Simulation summary

Calculations on the lithium beryllium nitride LiBeN (P2₁/c) (600 K) with r²SCAN yield a cubic anharmonic force as a percentage of the harmonic force at classical thermal displacements of 21, a 100 × τ_4ph⁻¹/τ_total⁻¹ for heat-carrying modes of 12 and a percentage contribution of tunneling to thermal conductivity of 11.
Calculations on CsRbSnTeS2 (C2/m) (at 300 K) with r²SCAN+rVV10 yield a cubic anharmonic force as a percentage of the harmonic force at classical thermal displacements of 22, a 100 × τ_4ph⁻¹/τ_total⁻¹ for heat-carrying modes of 22 and a percentage contribution of tunneling to thermal conductivity of 23.
With r²SCAN, we obtain for LiSr2NH2 (Pnma) (at 300 K) a cubic anharmonic force as a percentage of the harmonic force at classical thermal displacements of 20, a 100 × τ_4ph⁻¹/τ_total⁻¹ for heat-carrying modes of 8 and a percentage contribution of tunneling to thermal conductivity of 8.
With r²SCAN+rVV10, we obtain for the silver bismuth manganese selenide Ag₃Bi₃MnSe₈ (R3̄m) (300 K) a cubic anharmonic force as a percentage of the harmonic force at classical thermal displacements of 24, a 100 × τ_4ph⁻¹/τ_total⁻¹ for heat-carrying modes of 11 and a percentage contribution of tunneling to thermal conductivity of 39.
With r²SCAN, we obtain for ZnSrAsO (P3̄m1) (300 K) a cubic anharmonic force as a percentage of the harmonic force at classical thermal displacements of 19, a 100 × τ_4ph⁻¹/τ_total⁻¹ for heat-carrying modes of 6 and a percentage contribution of tunneling to thermal conductivity of 3.
With r²SCAN+rVV10, we obtain for Sb₂S₃ (P1̄) (300 K) a cubic anharmonic force as a percentage of the harmonic force at classical thermal displacements of 18, a 100 × τ_4ph⁻¹/τ_total⁻¹ for heat-carrying modes of 12 and a percentage contribution of tunneling to thermal conductivity of 16.
Calculations on the manganese tin telluride MnSn₂Te₄ (C2/m) (300 K) with r²SCAN+rVV10 yield a cubic anharmonic force as a percentage of the harmonic force at classical thermal displacements of 25, a 100 × τ_4ph⁻¹/τ_total⁻¹ for heat-carrying modes of 9 and a percentage contribution of tunneling to thermal conductivity of 9.
With r²SCAN, we obtain for AgLaOTe (P4/nmm) (300 K) a cubic anharmonic force as a percentage of the harmonic force at classical thermal displacements of 18, a 100 × τ_4ph⁻¹/τ_total⁻¹ for heat-carrying modes of 13 and a percentage contribution of tunneling to thermal conductivity of 10.
Calculations on the silver indium tungsten oxide AgInW₂O₈ (P2/c) (300 K) with r²SCAN yield a cubic anharmonic force as a percentage of the harmonic force at classical thermal displacements of 14, a 100 × τ_4ph⁻¹/τ_total⁻¹ for heat-carrying modes of 10 and a percentage contribution of tunneling to thermal conductivity of 16.
With r²SCAN, we obtain for MoO3 (R3c) (at 300 K) a cubic anharmonic force as a percentage of the harmonic force at classical thermal displacements of 14, a 100 × τ_4ph⁻¹/τ_total⁻¹ for heat-carrying modes of 10 and a percentage contribution of tunneling to thermal conductivity of 5.
With r²SCAN+U, we obtain for MgMnO₅P (Cc) (300 K) a cubic anharmonic force as a percentage of the harmonic force at classical thermal displacements of 13, a 100 × τ_4ph⁻¹/τ_total⁻¹ for heat-carrying modes of 9 and a percentage contribution of tunneling to thermal conductivity of 14.
Calculations on kyawthuite (BiSbO₄) (C2/c) (300 K) with r²SCAN yield a cubic anharmonic force as a percentage of the harmonic force at classical thermal displacements of 13, a 100 × τ_4ph⁻¹/τ_total⁻¹ for heat-carrying modes of 10 and a percentage contribution of tunneling to thermal conductivity of 4.
With r²SCAN+rVV10, we obtain for Gd₆Cs₂N₂Te₇ (C2/m) (600 K) a cubic anharmonic force as a percentage of the harmonic force at classical thermal displacements of 25, a 100 × τ_4ph⁻¹/τ_total⁻¹ for heat-carrying modes of 23 and a percentage contribution of tunneling to thermal conductivity of 23.
With r²SCAN, we obtain for α-Mo₃Bi₂O₁₂ (300 K) a cubic anharmonic force as a percentage of the harmonic force at classical thermal displacements of 14, a 100 × τ_4ph⁻¹/τ_total⁻¹ for heat-carrying modes of 17 and a percentage contribution of tunneling to thermal conductivity of 59.
With r²SCAN+U, we obtain for the zinc cobalt fluoride ZnCo₂F₆ (P3̄1m) (300 K) a cubic anharmonic force as a percentage of the harmonic force at classical thermal displacements of 22, a 100 × τ_4ph⁻¹/τ_total⁻¹ for heat-carrying modes of 7 and a percentage contribution of tunneling to thermal conductivity of 7.
Calculations on the strontium manganese titanium oxide Sr₃MnTiO₇ (I4mm) (300 K) with r²SCAN+U yield a cubic anharmonic force as a percentage of the harmonic force at classical thermal displacements of 14, a 100 × τ_4ph⁻¹/τ_total⁻¹ for heat-carrying modes of 9 and a percentage contribution of tunneling to thermal conductivity of 10.